orthorhombic Zr3Pt3ZnAl2 in #38
functional: DFT (r2SCAN)
E_hull: 0.0 meV atom⁻¹
E_coh: 5.82 eV atom⁻¹
DOS at the Fermi level: 0.51 per eV per atom
bare linear specific-heat coefficient γb: 10.80 mJ/(mol K²)
calculated density: 10.25 g/cm3
formation energy with SOC: -1.070 eV atom⁻¹

hexagonal HfZrBiSb in #187
functional: r2SCAN+rVV10
E_hull: 71 meV atom⁻¹
E_coh: 5.02 eV atom⁻¹
DOS at the Fermi level: 0.35 per eV per atom
bare linear specific-heat coefficient γb: 3.24 mJ/(mol K²)
calculated density: 9.92 g/cm3
formation energy with SOC: -0.503 eV atom⁻¹